## tetragonal NdCoAsO (P4/nmm, tetragonal)
r2SCAN results
net magnetic moment per formula unit: 3.67 μB